r2SCAN+rVV10 run on MnPaRbSe3 (space group #63) finished: magnetic moment = 0.50 μ_B/atom
r2SCAN+U run on Cd5O25P6V3 (space group #15) finished: magnetic moment = 0.08 μ_B/atom
r2SCAN run on ZrTiCr4 (space group P-3m1) finished: magnetic moment = 0.00 μ_B/atom
r2SCAN run on Ba2O12Os3Rb (space group #166) finished: magnetic moment = 0.06 μ_B/atom
r2SCAN+rVV10 run on CuC10N2H8Br4 (space group #2) finished: magnetic moment = 0.04 μ_B/atom
r2SCAN+rVV10 run on LiHoTe2 (space group Fd-3m) (remark: 4f moments left out) finished: magnetic moment = 0.00 μ_B/atom
PBEsol+SOC run on CoCr2Se4 (space group C2/m), -1.5% biaxial strain in the (001) plane finished: magnetic moment = 0.82 μ_B/atom
r2SCAN run on TiTaCo4Ni2 (space group Pmm2) (remark: doubtful) finished: magnetic moment = 0.34 μ_B/atom
r2SCAN run on Cs2INO3 (space group #62) finished: magnetic moment = 0.00 μ_B/atom
r2SCAN run on O6SbSr3 (space group #148) finished: magnetic moment = 0.10 μ_B/atom
r2SCAN run on Ir3Y4 (space group #139) (remark: the magnetic order is undecided) finished: magnetic moment = 0.00 μ_B/atom
r2SCAN+U run on cobaltous oxide (space group #136) finished: magnetic moment = 0.00 μ_B/atom
r2SCAN run on zircon-type scandium orthoarsenate finished: magnetic moment = 0.00 μ_B/atom
r2SCAN+U run on Ca2CrO6Ta (space group #87) finished: magnetic moment = 0.00 μ_B/atom
r2SCAN+U run on Sr2MnAsO6 (space group I4/m) finished: magnetic moment = 0.40 μ_B/atom
r2SCAN+U run on Mn2O6Pt (space group #136) finished: magnetic moment = 0.00 μ_B/atom